BeSiSb2(001) surface in I-42d, terminated by a half-occupied layer of Sb over BeSi, from the bulk band edges / hybrid DFT (HSE06) / CBM depth below vacuum 3.93 eV
Rb2MgNp2S6 in C2/m / r2SCAN+rVV10 / CBM effective mass 7.50 m0
CdCs6Br8 in Fm-3m / r2SCAN+rVV10 shifted to the HSE06 gap / photon energy hν at the 10 per micron onset of direct absorption 5.24 eV / α_direct at λ = 589 nm 0.00 per μm / ideal solar cell efficiency for a 0.5 μm thick absorber with direct absorption only 0.0 %
Fe2Sc2C3 in C2/m / DFT (r2SCAN) / G 95.1 GPa / Young's modulus E 235 GPa / Poisson's ratio 0.24 / mass density 4.91 g/cm³ / incompressibility K 149 GPa / elastic anisotropy (universal index) 0.88
B27 titanium monosilicide, [100], [010] shear strain component = +3.38% / hybrid DFT (HSE06) / minimum optical phonon frequency ω_min at the Γ point (imaginary modes negative) 176.4 cm-1
Dy3Se4O12F in P63mc / DFT (r2SCAN) / hole Fröhlich coupling constant 4.90 / polaronic binding energy of a hole 275 meV / polaron effective mass mp* (holes) 9.1 m0 / averaged LO-phonon energy ELO 52 meV
NiSr2SbO6 in I4/m / r2SCAN+U / bulk modulus K 142 GPa
AgPd3Ba4 in Pmm2 / DFT (r2SCAN) / real dielectric function ε1(633 nm) 2.4 / dielectric loss factor ε″ at 633 nm wavelength 12
CaMgO2 in R-3m, -2.4% (0001) biaxial strain, out-of-plane dimension fixed / HSE06+BSE / lowest direct exciton binding energy 0.513 eV / lowest bright exciton energy 6.001 eV / RI at 589 nm (incl. excitons) 1.952
KWO2F3 in Imma / DFT (r2SCAN) / CBM effective mass 4.20 m0
Ca2RhO4 in I41/acd / DFT (r2SCAN) / DOS at EF 0.41 per eV per atom
Fe7Pt in Pmmm / PET-OMat-S (machine-learned potential) (remark: without LO-TO splitting) / top zone-centre optical mode 292 cm-1
rhombohedral Bi2Se3 in R-3m, -1.2% uniaxial strain along [11-20] / rVV10 / strain-induced change in total energy 0.790 meV/atom / tension-positive uniaxial stress -0.708 GPa
ZnCuNi2 in P4/mmm / DFT (r2SCAN) / CIE L* 82 / CIE a* -2 / color parameter b* 8 / C* (CIELAB color) 8
Am2Al2SiO7 in P21 / DFT (r2SCAN) / calculated energy gap including spin-orbit interaction 0.00 eV
monoclinic BiS2(10-1)/tetragonal MgSiAs2(001) stack / r2SCAN+rVV10 / closest atomic contact across the interface 2.16 Å